Calculated properties

* In4Si2O8(OH)F3 (Pc, No. 7): DFT-HSE06 computed band gap 4.54 eV
* Ba8Ca3Nb5O24 (I4/mmm): DFT-r2SCAN average QTAIM atomic volume of Ba 23.0 Å³, average QTAIM atomic volume of Ca 10.7 Å³, average QTAIM atomic volume of Nb 8.9 Å³, average QTAIM atomic volume of O 14.0 Å³
* Ca3CoNb2O9 (P2_1/c, No. 14): DFT-r2SCAN volume 11.9 Å³ per atom
* V12AuGa3 (Pmmm, No. 47): DFT-r2SCAN maximum sphere-projected spin moment 1.11 μB, mean spin splitting ⟨ΔE_s⟩ of the filled bands (topmost 1 eV) 0.028 eV, splitting between spin-up and spin-down bands averaged over the bottom 1 eV of empty states 0.036 eV, maximum spin polarisation of the current 14 %, energy of the lowest competing magnetic order relative to the lowest altermagnetic order 0.3 meV per magnetic atom
* ordered Sr0.5Ca0.5ZnSn (P3m1, No. 156): DFT-r2SCAN (remark: doubtful: it relaxed to a cell whose proportions differ from the given one's by over 8%) minimum optical phonon frequency ω_min at the Γ point (imaginary modes negative) 35.84 cm-1
* KAcGe (Pnma, No. 62): DFT-HSE06 computed band gap 0.64 eV
* V3RhAu (I4mm, No. 107): DFT (LDA) electronic density of states near the Fermi level (within about 0.4 eV) 0.912 states/eV per atom
* AlNb(PO4)2(SO4) (Cc, No. 9): DFT-r2SCAN aluminum 3p occupation number per atom 0.8, occupied Al 3p band center relative to the valence band maximum -6.15 eV, niobium 4d occupation number per atom 2.6, occupied Nb 4d band center relative to the valence band maximum -4.98 eV, phosphorus 3p occupation number per atom 1.0, occupied P 3p band center relative to the valence band maximum -5.27 eV
* amorphous Ge19Te42S39: r2SCAN+rVV10 (remark: a learned potential made the glass; the alloy has partly unmixed) mass density 4.20 g/cc
* Al4P2AsSb (R3m), +3% biaxial strain in the (0001) plane, other dimensions held: PET-OMAD-S (machine-learned potential) strain energy E_s 19.52 meV per atom, average in-plane stress (tensile positive) 4.282 GPa
* Mg2GaAs (Cm, No. 8): DFT-r2SCAN average QTAIM atomic volume of Mg 7.3 Å³, average QTAIM atomic volume of Ga 27.7 Å³, average QTAIM atomic volume of As 44.6 Å³
* BiMoO4F (P2_1/c, No. 14): DFT-r2SCAN bulk/shear modulus ratio 2.27, compressional wave velocity 4.06 km s⁻¹, transverse sound velocity 2.14 km s⁻¹, average sound velocity 2.39 km s⁻¹, Debye temperature θ_D 287 K, amorphous limit of the lattice thermal conductivity 0.76 W/(m·K)
* KNH2SO3 (Pbcm, No. 57): DFT-HSE06 computed band gap 7.15 eV
* Y3Ga4Ge2 (C2/m, No. 12): DFT-r2SCAN interband contribution to ε_2 at 0.5 eV 20, interband contribution to ε_2 at 0.75 eV 11, interband contribution to ε_2 at 1 eV 19, interband contribution to ε_2 at 1.25 eV 24, interband contribution to ε_2 at 1.5 eV 25, interband contribution to ε_2 at 2 eV 23
* LiV2Mo4N8 (Pbam, No. 55): DFT-r2SCAN total magnetic moment per atom 0.00 μ_B/atom
* SrRhSbO6 (P312): DFT-HSE06 computed band gap 1.40 eV
* CoCu11 (C2/m, No. 12): DFT-PBEsol electronic density of states near the Fermi level (within about 0.4 eV) 0.519 states/eV per atom, spin polarization near E_F -35.98 %, largest single-site spin moment (m_max) 1.249 μB
* KCo2Al8Si (Cmmm), (221) surface, no spin: DFT-r2SCAN surface energy σ 1.29 J m⁻²
* Ti2GaC (R3m): N12 (remark: doubtful: it includes the strain energy of another functional's geometry) formation enthalpy -0.78 eV/atom
* Ag5(PO4)Se (P4/nmm, No. 129), Ag interstitial (Ag_i), at the chemical potential limit most favorable to the defect: r2SCAN with HSE06 band edges formation energy (E_F = E_g/2) 0.23 eV
* Y2CuGa (P4/mmm, No. 123): DFT-r2SCAN stiffness coefficient c11 117 GPa, stiffness coefficient c12 45.7 GPa, stiffness coefficient c13 51.5 GPa, stiffness coefficient c33 124 GPa, stiffness coefficient c44 44.5 GPa, stiffness coefficient c66 43.1 GPa
* Ba8AuN2 (C2/m): r2SCAN+rVV10 E_above_hull 45 meV per atom, cohesive energy 3.29 eV/atom, ρ 3.89 g/cc, ΔE_f with SOC -0.445 eV/atom
* BaCa2NP (P4/mmm), at 4.5 GPa: OFR2 volume 22.4 Å³ per atom
* MgTi (P4/nmm, No. 129): DFT-r2SCAN lightness (L*) 85, redness (a*) -2, b* 1, CIELAB chroma 2
* NaIn3S5 (Pbam, No. 55): DFT-r2SCAN average Na Bader charge 0.87 e, average In Bader charge 1.44 e, average S Bader charge -1.04 e
* Fm-3m NaI (110) covered by Im-3m Ra (110): r2SCAN+rVV10 with HSE06 band edges (remark: this method failed a lab check: a barrier's change between two metals on one substrate) n-type SBH 0.61 eV, p-type SBH 3.85 eV
* Nb8Si (Immm, No. 71): DFT-r2SCAN total magnetic moment per atom 0.00 μ_B/atom
* NiTeS2 (R-3m, No. 166): DFT-r2SCAN formation enthalpy -0.20 eV/atom
* AgAlI4 (I-4, No. 82): r2SCAN + spin-orbit coupling energy separation of the spin-split valence bands 0.00 meV, valence-band spin-splitting constant 0.06 eV Å, SOC-induced conduction-band spin splitting 0.00 meV
* In2Al2PAs3 (P3m1), -1.2% biaxial strain in the (10-10) plane: PET-MAD-S 1.6 (machine-learned potential) volume 24.6 Å³ per atom
* Cs5Au4I (P4/mmm, No. 123): DFT-r2SCAN m* of holes parallel to the (001) plane 0.35 m₀, m_h* along c 0.55 m₀
* C2H6S2 (P2_12_12_1, No. 19), [100]–[010] shear strain: +3%: PBEsol+D3 m_h* (harmonic average over directions) 3.785 m₀